Simulation summary

Task: estimate the r2SCAN result for Rh5Ir3 (Pmm2, no. 25).
Answer: convex hull distance ΔE_hull 9 meV per atom, cohesive energy 6.09 eV atom⁻¹, DOS at E_F 1.09 per eV per atom, bare linear specific-heat coefficient γ_b 20.64 mJ/(mol K²), ρ 16.29 g cm⁻³ and formation energy with SOC -0.025 eV atom⁻¹

Task: estimate the r2SCAN result for La3Ni2Pd2Si4 (Immm, no. 71).
Answer: convex hull distance ΔE_hull 48 meV per atom, cohesive energy 5.21 eV atom⁻¹, DOS at E_F 0.64 per eV per atom, bare linear specific-heat coefficient γ_b 16.5 mJ/(mol K²) and ρ 6.66 g cm⁻³

Q: What does r2SCAN give for Y2NiCu (P21/m, no. 11)?
A: The convex hull distance ΔE_hull is 0.0 meV per atom, the cohesive energy is 4.51 eV atom⁻¹, the DOS at E_F is 0.61 per eV per atom, the bare linear specific-heat coefficient γ_b is 5.80 mJ/(mol K²) and the ρ is 6.01 g cm⁻³.

Q: What does PBEsol+DMFT give for Zr2CoNi (P21/m, no. 11)?
A: The electronic specific heat coefficient C_el/T is 9.664 mJ/(mol K²).